Calculated properties

[r2SCAN+rVV10] C26H8F2N4S4 in No. 2: energy above hull = 379 meV/atom, cohesive energy = 5.62 eV/atom, density = 1.76 g/cm³
[r2SCAN+U] Cs4K2CuSi2O8 in P42/mnm: energy above hull = 0.0 meV/atom, density = 4.26 g/cm³
[r²SCAN] SrGeF in No. 166: energy above hull = 32 meV/atom, cohesive energy = 4.56 eV/atom, density = 4.76 g/cm³
[r2SCAN+rVV10] BaLaCuSe3 in No. 62: energy above hull = 0.0 meV/atom, cohesive energy = 5.00 eV/atom, density = 6.08 g/cm³
[r²SCAN] CsRbCdF4 in No. 107: energy above hull = 4 meV/atom, cohesive energy = 3.63 eV/atom, density = 4.77 g/cm³
[r2SCAN+rVV10] C9H6O in No. 19: energy above hull = 339 meV/atom, cohesive energy = 5.33 eV/atom, density = 1.35 g/cm³
[r²SCAN] VIrSi in No. 216: energy above hull = 62 meV/atom, cohesive energy = 6.23 eV/atom, density = 9.67 g/cm³, formation energy with spin-orbit coupling = -0.735 eV/atom
[r2SCAN+rVV10] Sr3Au in No. 63: energy above hull = 13 meV/atom, cohesive energy = 2.82 eV/atom, density = 4.72 g/cm³, formation energy with spin-orbit coupling = -0.417 eV/atom
[r²SCAN] Ba2EuO3Br in No. 129: energy above hull = 15 meV/atom, cohesive energy = 5.18 eV/atom, density = 6.00 g/cm³
[r²SCAN] K4Ru2H7P4O18 in P21/c: energy above hull = 10 meV/atom, cohesive energy = 4.64 eV/atom, density = 2.98 g/cm³
[r²SCAN] W2O3(PO4)2 in No. 11: energy above hull = 5 meV/atom, cohesive energy = 5.90 eV/atom, density = 5.21 g/cm³, formation energy with spin-orbit coupling = -2.298 eV/atom
[r2SCAN+rVV10] Na6CaBr8 in No. 225: energy above hull = 1 meV/atom, cohesive energy = 3.29 eV/atom, density = 3.30 g/cm³